Calculated properties

DFT-LDA predicts that YAgCuIn (#216) has a lowest optical phonon at the zone centre (negative if imaginary) of 97.44 cm⁻¹. hybrid DFT (HSE06) predicts that MgYIr2Ga2 (#164) (+1% (0001) biaxial strain) has a lowest optical phonon at the zone centre (negative if imaginary) of 76.34 cm⁻¹. DFT (PBEsol) gives PdNi2AgSn2 (#65) (+1.6% (100) biaxial strain) a lowest optical phonon at the zone centre (negative if imaginary) of 26.75 cm⁻¹. DFT (r2SCAN) predicts that PtAs2 (Pa-3) has a lowest optical phonon at the zone centre (negative if imaginary) of 106.6 cm⁻¹, a mean lattice thermal conductivity at 300 K of 27.00 W/(m K) and a mean lattice thermal conductivity at 300 K with a single isotope of each element of 27.14 W/(m K). Experiment gives it a thermal conductivity of 40 W/(m K) (300 K). PET-OMat-S (machine-learned potential) predicts that MgHg3SeTe3 (R3m) (+1.6% biaxial strain in the (0001) plane) has a lowest optical phonon at the zone centre (negative if imaginary) of 18.05 cm⁻¹. SevenNet-0 (machine-learned potential) gives Sc3VRu4 (P4/mmm) a lowest optical phonon at the zone centre (negative if imaginary) of 56.89 cm⁻¹. DFT (r2SCAN) gives LiInSSe (I212121) (+3% uniaxial strain along [100]) a lowest optical phonon at the zone centre (negative if imaginary) of 78.01 cm⁻¹, a mean electronic relative permittivity of 4.965 and a long-wavelength refractive index (mean over directions) of 2.228. SevenNet-0 (machine-learned potential) gives Ge3Si2C (#156) (+1% biaxial strain in (10-10), no Poisson relaxation) a lowest optical phonon at the zone centre (negative if imaginary) of 69.82 cm⁻¹. DFT (r2SCAN) gives AgCuIn (#107) (-4.5% (100) biaxial strain) a lowest optical phonon at the zone centre (negative if imaginary) of 99.81 cm⁻¹. DFT (PBEsol) predicts that La6InAgZn4 (#139) has a lowest optical phonon at the zone centre (negative if imaginary) of 25.97 cm⁻¹. PET-MAD-S 1.6 (machine-learned potential) gives ZrRhPdAu (#47) (ε = +1.6% along [010], all other strain components zero) a lowest optical phonon at the zone centre (negative if imaginary) of 107.2 cm⁻¹. DFT (PBEsol) predicts that TiRu3RhAl3 (#38) has a lowest optical phonon at the zone centre (negative if imaginary) of 144.2 cm⁻¹, an electron-phonon coupling constant λ of 0.206 and an electrons' mean free path at 300 K of 13.56 nm. DFT (PBEsol) gives CuMg3Zn2 (#38) (same cell size and shape as AgMg3Zn2) a lowest optical phonon at the zone centre (negative if imaginary) of 73.47 cm⁻¹. vdW-DF3-opt2 gives Au3Ge (Pm-3m) a lowest optical phonon at the zone centre (negative if imaginary) of 48.39 cm⁻¹. r²SCAN+D3(BJ) gives ZrSn2S2Se4 (#156) (uniaxially strained by +2.4% along [0001]) a lowest optical phonon at the zone centre (negative if imaginary) of 17.00 cm⁻¹. HSE06+D3(BJ) gives SiTe (silicon monotelluride) (#36) (-3% (010) biaxial strain) a lowest optical phonon at the zone centre (negative if imaginary) of 62.84 cm⁻¹. DFT (PBEsol) gives RhBiSe (P213) (at 10 GPa) a lowest optical phonon at the zone centre (negative if imaginary) of 79.70 cm⁻¹. SevenNet-l3i5+D3(BJ) (machine-learned potential) predicts that ZnHgGe2O6 (R3) has a lowest optical phonon at the zone centre (negative if imaginary) of 96.66 cm⁻¹. PET-OMat-S (machine-learned potential) predicts that Sc2PN (#123) (at 4.5 gigapascals) has a lowest optical phonon at the zone centre (negative if imaginary) of -196.8 cm⁻¹. DFT (PBEsol) predicts that SiSn (P63mc) has a lowest optical phonon at the zone centre (negative if imaginary) of 28.47 cm⁻¹. DFT (r2SCAN) gives Pb3MgSnTe5 (R3m) a lowest optical phonon at the zone centre (negative if imaginary) of 30.73 cm⁻¹. DFT (PBEsol) gives ZrCoCuZn (F-43m) a lowest optical phonon at the zone centre (negative if imaginary) of 127.9 cm⁻¹. DFT (PBEsol) predicts that CsBeSb (#187) has a lowest optical phonon at the zone centre (negative if imaginary) of 60.05 cm⁻¹. DFT (r2SCAN) predicts that cotunnite HfO2 (Pnma) (+1.2% biaxial strain in the (001) plane) has a lowest optical phonon at the zone centre (negative if imaginary) of 82.19 cm⁻¹, a mean electronic relative permittivity of 5.325 and a long-wavelength refractive index (mean over directions) of 2.308. In the lab, unstrained HfO2 (phase not stated) shows an electronic permittivity of 4 (refractive index squared) and a refractive index of 1.95 (infrared).